DFT results

[r2SCAN+rVV10] AlSiS (R-3m): cell volume (hexagonal axes) = 385.7 Å³, number of atoms in the cell = 18
[LDA] ordered Zn0.25Cd0.75Se2 (R-3): cell volume (hexagonal axes) = 811.3 Å³, number of atoms in the cell = 36
[r2SCAN] InSr4Zn (P4/mmm): cell volume (Z = 1) = 234.3 Å³
[PBEsol] N3Nb4Ta2 (C2/m): cell volume = 236.8 Å³, number of atoms in the cell = 18
[PBEsol] Pb2SO (Pmma): cell volume = 168.7 Å³, number of formula units Z = 2, volume per atom = 21.09 Å³
[r2SCAN] HgS2SeZn2 (P3m1): cell volume = 135.4 Å³, number of atoms in the cell = 6, volume per atom = 22.56 Å³
[PBEsol] rosiaite-type calcium metaantimonate: cell volume = 121.1 Å³, number of atoms in the cell = 9, volume per atom = 13.45 Å³
[GFN1-xTB (tight binding)] In6AlGaN8 (Pm): cell volume = 256.1 Å³, number of formula units Z = 1, volume per atom = 16.01 Å³
[BEEF-vdW] VAu4 (I4/m) (remark: not the ground state): cell volume (Z = 2) = 178.9 Å³
[r2SCAN] Co4Fe4PdPt3Ni4 (C2/m): cell volume (32 atoms) = 396.9 Å³, volume per atom = 12.40 Å³
[PBEsol] Cl2CuLi (P4/mmm): cell volume (4 atoms) = 63.55 Å³
[PET-OMat-S (machine-learned potential)] Co3Eu2RuSi4 (C222): cell volume (Z = 2) = 321.4 Å³, volume per atom = 16.07 Å³